Calculated properties

According to PBEsol, Cs₂LiAg₃F₆ (C2, monoclinic) (in the unit cell of Cs₂Na₃LiF₆) (remark: without LO-TO splitting) has a highest zone-center phonon frequency of 480 cm-1. At the r2SCANh level, antiperovskite Ca₃BiN (remark: without LO-TO splitting) shows a highest zone-center phonon frequency of 312 cm-1. According to HSE06, AuSn₂ (R-3m, rhombohedral) (+2.25% [11-20]/[0001] shear strain) (remark: without LO-TO splitting) has a highest zone-center phonon frequency of 107 cm-1. At the HSE06 level, LaZn (Pm-3m, cubic) (in the unit cell of LuZn) (remark: without LO-TO splitting) shows a highest zone-center phonon frequency of 170 cm-1.